{"formula": "Pt2Zn3Sn2", "sg": "P6_3/mmc, #194", "xc": "r2SCAN", "width of the hyperbolic region [eV]": 0.00, "mean imaginary part of the interband dielectric function from 800 to 2500 nm": 28}
{"formula": "FrTbTe2", "sg": "R-3m, #166", "xc": "r2SCAN+rVV10", "remark": "4f levels left out", "formation energy relative to the convex hull [meV per atom]": 0.0, "theoretical density [g/cc]": 6.64, "formation energy E_f calculated with spin–orbit coupling (SOC) [eV atom⁻¹]": -1.616}